Q: What does HSE06 give for BaSr2TeSeS (#1) (1 + 1 superlattice)?
A: The energy of formation is -2.15 eV/atom.

Task: estimate the HSE06 result for IrAsO4 (#109) (remark: doubtful: it includes the strain energy of another functional's geometry).
Answer: energy of formation -0.96 eV/atom

Q: What does r²SCAN give for La8NiIr5 (I-4)?
A: The energy of formation is -0.68 eV/atom.

Task: estimate the r²SCAN result for Cu16InB15S32 (#81).
Answer: energy of formation -0.44 eV/atom